Calculated properties

Pb₃SrTa₂O₉ (P6₃/m)
functional: SevenNet-0 (machine-learned potential)
unit cell volume (Z = 2): 496.6 Å³

hexagonal Ag₂O
functional: DFT-PBEsol
unit cell volume: 41.57 Å³
number of formula units Z: 1
volume per atom: 13.86 Å³